First-principles data

rVV10 gives C<sub>4</sub>H<sub>20</sub>B<sub>4</sub>Cl<sub>2</sub>N<sub>2</sub>O<sub>6</sub> (#2) a unit-cell volume of 355.3 Å³, a number of formula units Z of 1 and a volume per atom of 9.351 Å³.
r2SCAN predicts that CoTi<sub>3</sub>Te (#11) has a conventional cell volume (10 atoms) of 171.4 Å³.
r2SCAN predicts that RhFeCa<sub>2</sub>O<sub>6</sub> (#2) has a cell volume V of 222.2 Å³, a number of atoms in the cell of 20 and a volume per atom of 11.11 Å³.
r2SCAN gives Ir<sub>3</sub>YGe<sub>2</sub> (#191) a volume of the conventional unit cell of 102.2 Å³ and a number of formula units Z of 1.
r2SCAN predicts that Sn<sub>2</sub>NbTa<sub>3</sub>O<sub>12</sub> (#1) has a cell volume of 233.8 Å³ and a number of formula units Z of 1.
vdW-DF-cx gives wolframite-type magnesium wolframate (#13) a unit-cell volume of 132.2 Å³, a number of formula units Z of 2 and a volume per atom of 11.02 Å³.
PBEsol predicts that AlNiMnTa (#216) has a volume of the unit cell (16 atoms) of 207.2 Å³.
PBEsol predicts that NaNO2 (Imm2) has a unit cell volume (8 atoms) of 106.6 Å³.
r2SCAN gives RhLaBN (#129) a cell volume (Z = 2) of 112.4 Å³.
r2SCAN+rVV10 gives C<sub>14</sub>H<sub>16</sub>O<sub>2</sub>Pd (#20) a unit cell volume (132 atoms) of 1138 Å³ and a volume per atom of 8.620 Å³.
PBEsol gives CuRh (#38) a cell volume V (Z = 6) of 151.4 Å³.
SevenNet-l3i5 (machine-learned potential) predicts that Ta<sub>2</sub>ScAlO<sub>8</sub> (#3) has a unit cell volume (12 atoms) of 133.9 Å³.
r2SCAN gives TaPr<sub>2</sub>KO<sub>6</sub> (#12) a conventional cell volume (40 atoms) of 619.2 Å³.
PBEsol gives MnCa<sub>2</sub>N<sub>3</sub> (#2) a volume of the unit cell of 155.2 Å³ and a number of atoms in the cell of 12.
r2SCAN+D3(BJ) gives MoNb<sub>2</sub>Se<sub>6</sub> (#12) a conventional cell volume of 393.0 Å³, a number of formula units Z of 2 and a volume per atom of 21.83 Å³.
r2SCAN predicts that gamma-Nb<sub>4</sub>N<sub>3</sub> (#139) has a unit cell volume of 166.5 Å³, a number of atoms in the cell of 14 and a volume per atom of 11.89 Å³.
PBEsol predicts that KAg3Te2 (C2/m) has a conventional cell volume of 637.7 Å³, a number of atoms in the cell of 24 and a volume per atom of 26.57 Å³.
PET-MAD-S 1.6+D3(BJ) (machine-learned potential) predicts that SnZrS<sub>3</sub>Se (#156) has a unit-cell volume of 142.7 Å³ and a number of formula units Z of 1.
r2SCAN predicts that ordered AgIn<sub>0.5</sub>Ga<sub>0.5</sub>O<sub>2</sub> (#12) has a volume of the unit cell of 213.3 Å³ and a number of atoms in the cell of 16.
HSE06 gives Zn<sub>2</sub>AuCu<sub>5</sub>Ba<sub>8</sub> (#42) a conventional cell volume (64 atoms) of 2302 Å³.
r2SCAN gives LaAs<sub>2</sub>O<sub>4</sub>Br (#123) a unit cell volume of 125.2 Å³ and a number of atoms in the cell of 8.
r2SCAN+rVV10 predicts that KTlRuCl6 (C2) has a volume of the conventional unit cell (Z = 2) of 533.2 Å³.
r2SCAN+U predicts that orthorhombic lithium titanium oxyphosphate has a conventional cell volume (Z = 4) of 341.4 Å³.
vdW-DF3-opt2 predicts that boron nitride (#42) has a unit cell volume (8 atoms) of 71.48 Å³ and a volume per atom of 8.934 Å³.
r2SCAN+rVV10 gives Rb<sub>2</sub>IBr<sub>8</sub> (#2) a unit-cell volume of 391.5 Å³, a number of atoms in the cell of 11 and a volume per atom of 35.59 Å³.
PBE predicts that Ir<sub>3</sub>Co<sub>5</sub>P<sub>4</sub> (#111) has a conventional cell volume (12 atoms) of 153.1 Å³.
r2SCAN gives Co4GaGe5 (P-3m1) a unit cell volume of 134.8 Å³ and a number of atoms in the cell of 10.
r2SCAN gives In<sub>3</sub>V<sub>2</sub>Zr<sub>4</sub>C<sub>3</sub> (#15) a unit cell volume of 793.9 Å³ and a number of formula units Z of 4.
r2SCANh predicts that Al<sub>2</sub>YN<sub>3</sub> (#36) has a unit cell volume of 296.2 Å³ and a number of atoms in the cell of 24.
r2SCAN+rVV10 predicts that fcc ruthenium monohydride has a unit cell volume (Z = 4) of 62.08 Å³ and a volume per atom of 7.760 Å³.
PBEsol predicts that Fe2Rh3Ge (P-3m1) has a unit cell volume (Z = 2) of 158.7 Å³ and a volume per atom of 13.23 Å³.
PBEsol gives ordered BaHf<sub>0.75</sub>Zr<sub>0.25</sub>O<sub>3</sub> (#123) a volume of the conventional unit cell (20 atoms) of 288.7 Å³.